Compound  Space group  Method  Result
YGe₃  Cmcm, no. 63  r²SCAN  unit cell volume 331.2 Å³; number of atoms in the cell 16
BaCa₂NP  P4/mmm, no. 123  r²SCAN  volume of the conventional unit cell (Z = 1) 123.3 Å³
Ta₄CoP  I422, no. 97  r²SCAN  cell volume (12 atoms) 184.2 Å³
Mg2Si  Fm-3m  AM05  unit cell volume 253.2 Å³; number of formula units Z 4
MnFeSi₂  Fm3̄m, no. 225  r²SCAN  unit-cell volume 165.4 Å³; number of atoms in the cell 16; volume per atom 10.34 Å³
CuGa₂AsSe₂  I4̄m2, no. 119  GGA-PBEsol  unit cell volume 263.5 Å³; number of formula units Z 2
La4Ni3Bi8  P-4m2  r²SCAN+rVV10  volume of the conventional unit cell 411.8 Å³; number of atoms in the cell 15
InGaNSb  R3m, no. 160  r²SCAN  cell volume (hexagonal axes, Z = 3) 260.1 Å³; volume per atom 21.67 Å³
La2Ti4PdRh3  Amm2  PET-MAD-S 1.6 (machine-learned potential)  unit-cell volume 404.2 Å³; number of formula units Z 2
Ir3Al  Imm2  r²SCAN  cell volume V 112.1 Å³; number of atoms in the cell 8
Sm₂MnTcO₆  P2₁/c, no. 14  HSE  volume of the conventional unit cell (Z = 2) 246.4 Å³
MgGa₂SeS₃  Pnma, no. 62  HSE06+D3  unit-cell volume (Z = 4) 605.9 Å³
Sr₆PdZn₅  Cmmm, no. 65  r²SCAN  unit cell volume 684.5 Å³; number of formula units Z 2
Ca2AgAu3In2  P-4m2  HSE  cell volume (Z = 1) 173.0 Å³
Mg₂Cu  P6₂22, no. 180  r²SCAN  volume of the conventional unit cell (Z = 6) 318.2 Å³; volume per atom 17.68 Å³
Ba₄CuNb₃O₁₂  Im3̄m, no. 229  r²SCAN  unit cell volume 559.6 Å³; number of atoms in the cell 40
HfPtSi  F-43m  rev-vdW-DF2  unit cell volume 224.1 Å³; number of formula units Z 4; volume per atom 18.67 Å³
HfNAt  Pmmn  rVV10  volume of the conventional unit cell (Z = 2) 152.4 Å³
K₄Np₃ZrS₈  R3̄m, no. 166  r²SCAN+rVV10  unit cell volume (hexagonal axes, 48 atoms) 1234 Å³
La3RhZn2  P4/mmm  HISS+SOC  cell volume 154.3 Å³; number of atoms in the cell 6
BaInAl  C2/m, no. 12  r²SCAN  unit cell volume 359.3 Å³; number of formula units Z 4
NbNi₃  P6₃/mmc, no. 194  PET-OMat-S (machine-learned potential)  conventional cell volume (8 atoms) 98.86 Å³; volume per atom 12.36 Å³
SiC  Cm  SevenNet-0 (machine-learned potential)  unit cell volume (16 atoms) 168.7 Å³
CdGa4P4S  R3m  HSE  unit cell volume (hexagonal axes) 635.8 Å³; number of atoms in the cell 30